Simulation summary

compound  space group  functional  unit cell volume [Å³]  number of atoms in the cell
MoWSe4  P-6m2  vdW-DF2  140.6  6